Calculations on BaZrBr₆ (C2/m) with r²SCAN+rVV10 yield a cell volume V of 549.3 Å³ and a number of formula units Z of 2.

With LDA, we obtain for rock-salt MgS (Fm-3m) a unit-cell volume (Z = 4) of 137.6 Å³ and a volume per atom of 17.20 Å³.

With r2SCAN, we obtain for Sc₅Sb₄Te (Immm) a unit cell volume of 508.8 Å³ and a number of formula units Z of 2.

With PET-OMat-S (machine-learned potential), we obtain for Sr₂GaAsN₄ (P4mm) a unit cell volume of 116.5 Å³ and a number of atoms in the cell of 8.

With r2SCAN, we obtain for Hf₃Rh₂PtAl₃ (P-62m) a unit cell volume of 152.6 Å³ and a number of atoms in the cell of 9.

Calculations on NbCr (R-3m) with PBEsol yield a cell volume V (hexagonal axes) of 89.11 Å³ and a number of atoms in the cell of 6.

Calculations on AlTiTa (P4/nmm) with PBEsol yield a unit cell volume of 100.3 Å³ and a number of formula units Z of 2.

Calculations on RhPdAg₂Cd₄ (P4mm) with r²SCAN+rVV10 yield a cell volume of 138.7 Å³ and a number of formula units Z of 1.

Calculations on CuAgSn8 (C222) with r2SCAN yield a cell volume V of 497.7 Å³, a number of atoms in the cell of 20 and a volume per atom of 24.88 Å³.

With PET-OMat-S (machine-learned potential), we obtain for SnGe (P-6m2) a cell volume V of 120.2 Å³ and a number of formula units Z of 2.

Calculations on CsUTaS₆ (P312) with r²SCAN+rVV10 yield a volume of the unit cell of 284.1 Å³ and a number of formula units Z of 1.

Calculations on MgZn₃Po₄ (P-43m) with HSE06 yield a cell volume V of 266.1 Å³ and a number of formula units Z of 1.

Calculations on KAgO₂ (C2/c) with HSE06 yield a unit cell volume of 321.5 Å³ and a number of atoms in the cell of 16.

Calculations on Sr₈As₂P₃ (Cmmm) with r²SCAN+rVV10 yield a unit cell volume of 820.3 Å³ and a number of atoms in the cell of 26.

Calculations on Mn3Cr2S6 (P-31m) with r²SCAN+rVV10 yield a volume of the conventional unit cell of 186.0 Å³ and a number of formula units Z of 1.

Calculations on Ni3Ag3Sn2 (Pm) with PBEsol yield a unit-cell volume (8 atoms) of 123.1 Å³ and a volume per atom of 15.39 Å³.

Calculations on MgHg₃O₄ (Amm2) with MACE-MPA-0 (machine-learned potential) yield a cell volume V of 278.7 Å³ and a number of formula units Z of 2.

With PBEsol, we obtain for LuGe₂ (Cmcm) a conventional cell volume of 231.0 Å³ and a number of atoms in the cell of 12.

Calculations on Y3ScGaInN6 (Cm) with PBE yield a volume of the unit cell (24 atoms) of 320.3 Å³.

Calculations on Pd3In7 (Im-3m) with r2SCAN yield a unit cell volume (Z = 4) of 861.5 Å³.

Calculations on LaBi3O8 (Cm) with MACE-MPA-0 (machine-learned potential) yield a cell volume (Z = 2) of 371.5 Å³.

Calculations on Ti4Fe (I4/m) with HSE06 yield a cell volume of 152.9 Å³ and a number of atoms in the cell of 10.

Calculations on RbAgTmCl5 (C2/c) with r²SCAN+rVV10 yield a unit cell volume (Z = 4) of 929.3 Å³.

With r2SCAN, we obtain for Li7PaSe6 (R3) a volume of the conventional unit cell (hexagonal axes, 42 atoms) of 905.9 Å³.

Calculations on Zn₂SO (Pm) with PBEsol+D3 yield a volume of the conventional unit cell of 177.2 Å³, a number of atoms in the cell of 12 and a volume per atom of 14.77 Å³.

Calculations on KNaAg2C4N4 (P2/m) with PET-OMat-S (machine-learned potential) yield a cell volume V of 268.6 Å³ and a number of formula units Z of 1.

Calculations on BaIrO₃ (C2/c) with r2SCAN yield a unit cell volume (Z = 12) of 822.0 Å³.

With rigid-ion Morse (force field), we obtain for SnSiGeO₆ (P1) a volume of the unit cell (Z = 1) of 146.3 Å³ and a volume per atom of 16.25 Å³.

With r2SCAN, we obtain for WMo2 (Fmmm) a cell volume V of 189.4 Å³, a number of formula units Z of 4 and a volume per atom of 15.79 Å³.

Calculations on VWS4 (P-6m2) with PBE+D3(BJ) yield a cell volume of 101.8 Å³ and a number of atoms in the cell of 6.

With PET-OMat-S (machine-learned potential), we obtain for HfRuMoN₃ (I4mm) a conventional cell volume (Z = 2) of 129.7 Å³.

Calculations on MnAs (Pnma) with PBEsol yield a cell volume of 108.4 Å³ and a number of atoms in the cell of 8.